DFT results

r2SCAN shifted to the HSE06 gap gives ordered Mg$_{0.75}$Cd$_{0.25}$O in Pmn2$_1$, no. 31 an E$_{onset}$ (direct absorption, α = 1/μm) of 3.87 eV, a computed absorption threshold measured from the band-gap energy of 0.15 eV, an E$_{onset}$ (direct absorption, α = 10/μm) of 4.39 eV, an α$_{dir}$(589 nm) of 0.00 per μm and a limiting efficiency of a 0.5-micrometre-thick solar cell based on the direct absorption spectrum of 0.1 %.
r2SCAN shifted to the HSE06 gap gives Li$_3$HoBi$_2$S$_6$ in C2/m, no. 12 (remark: 4f levels left out) an E$_{onset}$ (direct absorption, α = 1/μm) of 3.15 eV, a computed absorption threshold measured from the band-gap energy of 0.56 eV, an E$_{onset}$ (direct absorption, α = 10/μm) of 3.32 eV, an α$_{dir}$(589 nm) of 0.00 per μm and a limiting efficiency of a 0.5-micrometre-thick solar cell based on the direct absorption spectrum of 2.9 %.